Computed values

| crystal | symmetry | method | remark | result |
|---|---|---|---|---|
| Rb2LiCoF6 | P-3m1 | r²SCAN+U | - | conventional cell volume (Z = 1) 145.2 Å³ |
| SrEuIr4Ge4 | Cmmm | HSE | - | volume of the conventional unit cell (Z = 2) 373.9 Å³; volume per atom 18.70 Å³ |
| Ca3N | R-3c | r²SCAN | - | volume of the unit cell (hexagonal axes) 708.5 Å³; number of formula units Z 6 |
| Al6GaSb3As4 | R3m | GAM | - | unit cell volume (hexagonal axes) 1136 Å³; number of atoms in the cell 42; volume per atom 27.04 Å³ |
| ZnSnSeTe | P-6m2 | r²SCAN+D3(BJ) | - | unit cell volume 274.6 Å³; number of atoms in the cell 8 |
| ThTcSi | P4/nmm | r²SCAN | - | cell volume V 125.8 Å³; number of formula units Z 2 |
| Cd(OH)Cl | P6_3mc | r²SCAN+rVV10 | - | unit cell volume (8 atoms) 117.8 Å³; volume per atom 14.73 Å³ |
| ZrIrSi | Pnma | HSE12s | - | volume of the unit cell (12 atoms) 189.6 Å³ |
| Hf3Au | P4/mmm | r²SCAN | doubtful | cell volume V 82.37 Å³; number of formula units Z 1; volume per atom 20.59 Å³ |
| alpha-PuSi2 | - | LDA | not the ground state | unit cell volume 211.5 Å³; number of formula units Z 4 |
| SrCd3C4N8 | R-3m | PET-OMAD-S (machine-learned potential) | - | unit cell volume (hexagonal axes) 663.8 Å³; number of atoms in the cell 48 |
| face-centered cubic Au | - | SevenNet-0 (machine-learned potential) | - | volume of the conventional unit cell 72.58 Å³; number of atoms in the cell 4; volume per atom 18.14 Å³ |
| RuZrN2 | C2/m | PET-OMat-S (machine-learned potential) | - | cell volume V (24 atoms) 257.3 Å³; volume per atom 10.72 Å³ |
| Nb2Mo2CN3 | P2/m | r²SCAN | - | volume of the unit cell 82.95 Å³; number of formula units Z 1 |
| 33R-SiC | R3m | HSE | - | cell volume (hexagonal axes, 66 atoms) 679.1 Å³ |
| Hf2SSe2Te | Cm | PBE+D3(BJ) | - | volume of the unit cell 300.9 Å³; number of formula units Z 2 |
| Ca2RuZn3 | R-3m | vdW-DF-C09 | - | volume of the conventional unit cell (hexagonal axes) 326.0 Å³; number of formula units Z 3; volume per atom 18.11 Å³ |
| SrB6 | Pm-3m | r²SCAN | - | unit cell volume 73.59 Å³; number of atoms in the cell 7 |
| LaCu2HgSi | I4mm | r²SCAN | - | unit cell volume (Z = 2) 191.7 Å³; volume per atom 19.17 Å³ |
| V4In2CN | P-3m1 | MACE-MPA-0 (machine-learned potential) | - | unit-cell volume 106.0 Å³; number of formula units Z 1 |
| Li2Sc4HfV2N8 | Pc | r²SCAN | - | cell volume 702.4 Å³; number of atoms in the cell 68 |
| NbTe4 | P4/mcc | PW91 | - | unit-cell volume 301.3 Å³; number of formula units Z 2; volume per atom 30.13 Å³ |
| TaSbO5 | Cc | r²SCAN+rVV10 | - | unit cell volume 325.1 Å³; number of formula units Z 4 |
| Ti6CuGa2 | P-62m | HSE | - | volume of the conventional unit cell (Z = 1) 144.0 Å³; volume per atom 16.00 Å³ |
| InSbSTe2 | R3m | PET-MAD-S 1.6+D3(BJ) (machine-learned potential) | - | cell volume V (hexagonal axes, 15 atoms) 432.0 Å³ |
| Zr2FeGe2 | P4/mbm | r²SCAN | - | unit cell volume 174.3 Å³; number of formula units Z 2; volume per atom 17.43 Å³ |
| SiGeO4 | P1 | GGA-PBEsol | - | conventional cell volume 215.7 Å³; number of atoms in the cell 12; volume per atom 17.97 Å³ |
| NbRu | P4/nmm | PET-OMAD-S (machine-learned potential) | - | volume of the conventional unit cell (Z = 2) 62.42 Å³ |
| Pb3WO6 | R-3 | r²SCAN | - | cell volume (hexagonal axes) 997.2 Å³; number of atoms in the cell 60 |
| Mn2Ge3O8 | C2/m | r²SCAN+U | - | unit-cell volume (Z = 2) 279.0 Å³ |
| SrCaP | P2/m | LDA | - | unit-cell volume 213.5 Å³; number of formula units Z 2 |
| Ca2HfZrO6 | P2_1/c | r²SCAN | - | cell volume V 255.8 Å³; number of formula units Z 2 |